Computed values

| formula | space group | system | experiment | method | remark | result |
|---|---|---|---|---|---|---|
| B2 ZrRu | Pm3̄m | - | - | G₀W₀@r2SCAN | - | hot-electron lifetime at 2 eV (G0W0) 9.1 fs; inelastic mean free path of electrons at 2 eV from one-shot GW 4.1 nm; inelastic mean free path of electrons at 5 eV from one-shot GW 0.9 nm; hot-hole lifetime at 2 eV (G0W0) 23.1 fs; hot-hole inelastic mean free path λ_h at 2 eV from one-shot GW 9.9 nm |
| beta-NaN₃ | - | - | a = 3.63, c = 15.2 Å (NaHF2 type, hexagonal axes), density = 1.846 g/cm³ (F5_1, trigonal) | PBEsol | - | lattice parameter along the a axis 3.637 angstrom; c-axis length 15.26 angstrom; calculated density 1.853 g/cc; average nearest-neighbor distance 1.512 angstrom |
| MgHg₂ZnS₄ | I4̄2m | - | - | r2SCAN+rVV10 | - | atomic volume 23.1 A^3/atom |
| Ca2Co2GaC | Immm | - | - | r²SCAN | metallic, and in good metals electrons carry most of the heat | K/G 2.13; longitudinal speed of sound 5.41 km/s; transverse speed of sound 2.91 km/s; mean sound velocity v_m 3.25 km/s; θ_D 370 K; lower limit of lattice thermal conductivity 0.92 W/(m·K) |
| Sn2TaNbTe4 | P-6m2 | - | - | r2SCAN+rVV10 | - | DOS at the Fermi level (SOC included) 0.42 per eV per atom |
| Sr₃Cr₂O₆ | I4/mmm | temperature: 300 K | - | r2SCAN+U | - | κ_L along a 6.2 W/(m·K); lattice thermal conductivity along [010] 6.2 W/(m·K); phonon thermal conductivity parallel to c 3.6 W/(m·K) |
| LaHfTaO6 | P-31c | at 300 K | - | r²SCAN | - | κ_lat 4.7 W/(m·K); κ_lat without phonon-isotope scattering 4.7 W/(m·K); lattice thermal conductivity at a grain size of 100 nm 3.5 W/(m·K); lattice heat diffusivity 2.1 mm²/s; volumetric heat capacity at constant volume 2.25 MJ/(m³ K); heat-capacity-weighted anharmonic linewidth (% of frequency) 2.3 |
| Ca₃Cu₃Ga₈ | C2/m | - | - | r²SCAN | - | small-sphere absorption in water over the 400–700 nm range 15 μm²/μm³; small-sphere absorption in water over the 700–1350 nm range 3.4 μm²/μm³ |
| LaNiCu₂ | P1̄ | - | - | r²SCAN | - | reflectance at 450 nm 52 %; reflectance at 550 nm 53 %; reflectance at 633 nm 54 %; reflectance at 650 nm 54 % |
| In₂Ga₃BP₆ | Pmm2 | - | - | GFN1-xTB (tight binding) | - | Debye temperature from elastic constants 353.9 K |
| Am₆VO₁₂ | R3̄ | - | - | r²SCAN | - | heat of formation -3.13 eV atom⁻¹ |
| ScIn₂Sn | P4/mmm | - | - | r²SCAN | - | Bader volume averaged over Sc sites 13.3 Å3; Bader volume averaged over In sites 25.3 Å3; Bader volume averaged over Sn sites 29.0 Å3 |
| cubic perovskite SrTaO₃ | - | under biaxial strain of +3% in the (110) plane | - | r²SCAN | - | near-Fermi-level density of states (DOS, window half-width ≈ 0.2 eV) 0.240 states/eV per atom; elastic strain energy 20.85 meV atom⁻¹; average in-plane normal stress (+ tensile, − compressive) 8.394 GPa |
| Na6MnF8 | Fm-3m | - | - | r2SCAN+U | - | θ_CW -1.1 K |
| half-Heusler MgCuSb | F-43m | - | - | r²SCAN | - | √⟨u²⟩ per Cartesian component for Mg at 0 K 0.061 angstrom; √⟨u²⟩ per Cartesian component for Cu at 0 K 0.046 angstrom; √⟨u²⟩ per Cartesian component for Sb at 0 K 0.036 angstrom |
| CdS2O3·2H2O | P21/c | - | - | r2SCAN+rVV10 | without LO-TO splitting | highest optical phonon frequency at Γ 3638 cm⁻¹ |
| ScCoNiZn | F4̄3m | - | - | r²SCAN | - | ε_2^inter(0.5 eV) 67; ε_2^inter(0.75 eV) 40; ε_2^inter(1 eV) 34; ε_2^inter(1.25 eV) 32; ε_2^inter(1.5 eV) 27; ε_2^inter(2 eV) 22 |
| Cs2Dy2HfS6 | C2/m | - | - | r2SCAN+rVV10 | - | effective mass of holes in the b direction 0.57 m_0; m_h* along a 0.60 m_0; hole effective mass perpendicular to the ab plane 32 m_0 |
| BeTe (110) covered by MgCl₂ (0001) | - | - | - | r2SCAN+rVV10 | - | work of separation 0.145 J m⁻²; shortest interatomic distance across the interface 3.62 angstrom; potential step due to the interface dipole -0.0108 eV |
| In₂Ga₂AlSb₅ | R3m | - | - | PBEsol | - | frequency of the lowest Γ-point optical mode (negative values denote imaginary frequencies) 26.45 cm⁻¹; κ_l,avg (300 K) 10.31 W/(m·K); lattice contribution to the thermal conductivity normal to the c axis at 300 K 11.44 W/(m·K); κ_l,avg (300 K, no isotope scattering) 10.41 W/(m·K) |
| Sc₄Ni₇Ge₆ | Im3̄m | - | - | r²SCAN | - | magnitude of C_Q(Ge) 24.3 MHz; highest Ge NQR frequency 4.05 MHz |
| LaSc₃O₆ | Imm2 | under biaxial strain of -1% in the (010) plane | - | mBJ | doubtful | electron effective mass m* 6.36 m_0 |
| RhIrPt2 | Pmm2 | - | - | r²SCAN | - | unscreened Drude plasma energy 6.80 eV; minimum unscreened ħω_p over polarizations 6.04 eV; plasmonic quality factor −ε_1/ε_2 at 633 nm 1.1; fraction of incident sunlight absorbed by an opaque specimen 18 %; luminous transmittance T_lum for a 10 nm thin film 12 %; spectral extent of optical hyperbolicity 0.00 eV |
| BiTeS | C2/m | - | - | r2SCAN+rVV10 | - | CIELAB lightness L* 70; a* (CIELAB colour) 2; b* value -6; chroma in the CIE L*a*b* colour space 6 |